DFT-PBEsol run on intermetallic Hf5Ga3 [P63/mcm, #193] finished: mean density of states in a window of roughly ±0.4 eV centred on EF = 0.765 states/eV per atom
EV93 run on intermetallic Ti7In4 [R-3m, #166] finished: mean density of states in a window of roughly ±0.4 eV centred on EF = 1.241 states/eV per atom, spin polarization near the Fermi level = -8.16 %, maximum atom-resolved spin moment = 0.368 Bohr magnetons
DFT-HSE06 run on intermetallic Sc3CoIn [P63/mmc, #194], Ni dopant on a Co site (Ni_Co), site fraction 1/6 finished: mean density of states in a window of roughly ±0.4 eV centred on EF = 0.578 states/eV per atom
DFT-PBEsol run on Y3ZnGa2 [I4/mmm], -3% biaxial strain in the (001) plane finished: mean density of states in a window of roughly ±0.4 eV centred on EF = 0.599 states/eV per atom, total energy per atom referenced to zero strain = 11.25 meV atom⁻¹, average in-plane stress (tensile positive) = -2.399 GPa
DFT-HSE06 run on boron carbide (B13C2) finished: mean density of states in a window of roughly ±0.4 eV centred on EF = 0.173 states/eV per atom, G_VRH = 131.1 GPa, E_Hill = 331.0 GPa, elastic stiffness constant C11 = 541.6 GPa, elastic stiffness constant C12 = 122.5 GPa, elastic stiffness constant C13 = 74.74 GPa; vs measured: shear modulus = 203 GPa, Young's modulus = 480 GPa
r2SCAN+rVV10 run on γ2-Al8Mn5 [R3m, #160] finished: mean density of states in a window of roughly ±0.4 eV centred on EF = 0.476 states/eV per atom, spin polarization near the Fermi level = -23.83 %, maximum atom-resolved spin moment = 3.363 Bohr magnetons
DFT-PBEsol run on Ti3Zn2N (titanium zinc nitride) [P4132, #213] finished: mean density of states in a window of roughly ±0.4 eV centred on EF = 0.889 states/eV per atom, G_VRH = 102.0 GPa, E_Hill = 253.9 GPa, elastic stiffness constant C11 = 290.2 GPa, elastic stiffness constant C12 = 103.2 GPa, elastic stiffness constant C44 = 108.2 GPa
optB86b-vdW run on Pd4Ga3Ge (palladium gallium germanide) [R3, #146], neutral B interstitial (B_i), supercell of 32 atoms finished: mean density of states in a window of roughly ±0.4 eV centred on EF = 0.300 states/eV per atom
OFR2 run on intermetallic MgSc2Zr [P4/mmm, #123] finished: mean density of states in a window of roughly ±0.4 eV centred on EF = 1.078 states/eV per atom
MS1 run on CuAu-ordered CuInS2, with the lattice vectors of YCuS2 finished: mean density of states in a window of roughly ±0.4 eV centred on EF = 0.489 states/eV per atom
DFT-PBEsol run on Fe4Co2SiGe [Pmn21], 2 + 2 superlattice finished: mean density of states in a window of roughly ±0.4 eV centred on EF = 0.615 states/eV per atom, spin polarization near the Fermi level = 1.24 %, maximum atom-resolved spin moment = 2.615 Bohr magnetons
LDA (VWN) run on ScPd5S (scandium palladium sulfide) [P4/mmm, #123], neutral vacant Sc site (Va_Sc), supercell of 28 atoms finished: mean density of states in a window of roughly ±0.4 eV centred on EF = 0.445 states/eV per atom
DFT-r2SCAN run on ordered Hf0.75Zr0.25Ru [Pmmm, #47], neutral vacant Hf site (Va_Hf) (site 1 of 2), supercell of 32 atoms finished: mean density of states in a window of roughly ±0.4 eV centred on EF = 0.281 states/eV per atom
DFT-r2SCAN run on Co2ZrSi2 (cobalt zirconium silicide) [I4/mmm, #139], Ge dopant on a Si site (Ge_Si), site fraction 1/10 finished: mean density of states in a window of roughly ±0.4 eV centred on EF = 0.502 states/eV per atom
DFT-PBEsol run on intermetallic Hf6MnZn5 [Immm, #71], neutral Hf on the Zn site (Hf_Zn) (next to 8 Hf), supercell of 24 atoms finished: mean density of states in a window of roughly ±0.4 eV centred on EF = 0.797 states/eV per atom, spin polarization near the Fermi level = -1.52 %, total spin moment ms of the cell = 0.589 Bohr magnetons, maximum atom-resolved spin moment = 0.166 Bohr magnetons
HSEsol run on intermetallic ScRh5 [Cmmm, #65] finished: mean density of states in a window of roughly ±0.4 eV centred on EF = 0.781 states/eV per atom